Calculated properties

We ran r2SCAN on Pr2AgAu (P21/m, monoclinic) and found that its ΔH_f is -0.57 eV/atom.